First-principles data

Formula  Space group  System  Theory  Remark  Result
RbCu3Se2  P-3m1  -  r²SCAN+rVV10  -  quadrupole coupling size (Cu) 37.8 MHz; highest NQR line (Cu) 18.9 MHz; field gradient Vzz (Se) 8.58 ×10²¹ V/m²; field gradient's asymmetry (Se) 0.00
B2 BaTe  -  -  evGW@r²SCAN  -  computed band gap 2.1 eV
Hf6MnFe5  Immm  -  r2SCAN  -  interband ε2 (0.5 eV) 4.7; interband ε2 (0.75 eV) 9.1; interband ε2 (1 eV) 17; interband ε2 (1.25 eV) 19; interband ε2 (1.5 eV) 21; interband ε2 (2 eV) 27
NdScNpO6  P-31c  -  r2SCAN  4f levels left out  density 6.61 g/cm³; net moment without 4f moments 1 μB per formula unit
Ca4P2ClI  R-3m  -  PBEsol  -  volume 27 Å³ per atom
WNiB  I4/mcm  random substitutional alloy  r2SCAN  -  mixing energy 147.6 meV/atom; interaction parameter 0.886 eV per shared site; density 13.19 g/cm³; volume above Vegard's law 3.4 %
Ba3SiO5  I4/mcm  -  r²SCAN+rVV10  -  density 5.84 g/cm³; energy above competing phases -10 meV/atom; cohesive energy 6.09 eV/atom
La3Ni2RhSn3  P-62m  119Sn Mössbauer spectrum  r2SCAN  -  isomer shift against CaSnO3 or SnO2 (Sn) 1.78 mm/s; quadrupole splitting (Sn) -0.87 mm/s; field gradient Vzz (Sn) 9.49 ×10²¹ V/m²; field gradient's asymmetry (Sn) 0.80
Hf3Te4  C2/m  -  r²SCAN+rVV10  -  wavelength (dip in reflectance) 630 nm; reflectance (dip in reflectance) 28 %
Tl2Ag2ThS4  C2/m  -  r²SCAN+rVV10  -  electrons per atom (filled shells, Th 5f) 0.7; band centre from the valence band top (filled shells, Th 5f) -1.45 eV; electrons per atom (filled shells, S 3p) 4.6; band centre from the valence band top (filled shells, S 3p) -2.26 eV
La5Mg8Si8  C2/m  -  r2SCAN  -  states at the Fermi level 0.25 per eV per atom
CaY2Al  P4/mmm  -  r2SCAN  -  width of hyperbolic range 0.00 eV; mean interband ε2 from 800 to 2500 nm 30
CrRhIr3  Cm  -  r2SCAN  -  resistivity times mean free path along worst axis 12.7 ×10⁻¹⁶ Ω m²; spin polarisation of current 2 %
P63mc CdSe (10-10) covered by P4/nmm Ba2OTe (001)  -  -  r²SCAN+rVV10 with HSE06 band edges  -  valence offset (film less substrate) 0.304 eV; conduction offset (film less substrate) 1.26 eV
TlCuAsO4  C2/c  -  r2SCAN  -  hole mass (at 8° from [101]) 3.4 m_e; hole mass (along b) 3.7 m_e; hole mass (at 26° from a) 9.1 m_e
Ba2Sn  Fm-3m  barium vacancy migration, ion charge: 2, path: the easiest  HSE06 on a learned potential's paths  -  migration barrier 0.51 eV
Hf6GeSb2  P-62m  -  r2SCAN  -  volume 21 Å³ per atom
Nb3Ge2  P4/mbm  -  r2SCAN  -  plasma energy 3.7 eV; root mean square Fermi speed 0.37 ×10⁶ m/s; states of both spins at Fermi level 0.66 per eV per atom; electron phonon coupling lambda 0.89; transport electron phonon coupling 0.88; phonon energy below which half of the transport coupling lies 16 meV
SrLaPd10  Pmmm  -  r2SCAN  -  resistivity times mean free path along worst axis 18.7 ×10⁻¹⁶ Ω m²
Cr5Al8  R3m  Ga_{Al} center (next to 9 Al and 3 Cr), 1 in 16  PET-OMat-S (machine-learned potential)  -  substitution energy 0.2 eV
UCl3·7H2O  P-1  -  r²SCAN+rVV10  -  energy above hull 0.0 meV/atom; cohesive energy 3.80 eV/atom; density 2.98 g/cm³; formation energy with spin-orbit coupling -1.289 eV/atom
Cs2Na2OIBr  I4mm  -  PBEsol  -  lowest optical phonon at the zone centre (negative if imaginary) 33.31 cm⁻¹; mean electronic relative permittivity 3.333; long-wavelength refractive index (mean over directions) 1.826; birefringence (extraordinary less ordinary index) 0.107
AgTmSe2  R-3m  on the lattice of NaTmSe2  PBEsol  -  density of states within about 0.2 eV of the Fermi level 2.502 states/eV per atom; mean Fermi velocity 0.760 10⁵ m/s; spin polarisation near the Fermi level -83.34 %; largest spin moment on one atom 1.504 μB
BaLaNO  R3m  +1% biaxial strain in the (10-10) plane  AM05  -  energy relative to the unstrained cell 1.594 meV/atom; mean in-plane stress, positive in tension 1.351 GPa